* W5Mo3 in Pmm2, neutral Mo vacancy (next to 6 Mo and 2 W), 32-atom cell: HSEsol density of states N(E) averaged over approximately E_F ± 0.4 eV 0.407 states/eV per atom
* YCI in P21/c: r2SCAN+D4 formation energy per atom -1.04 eV per atom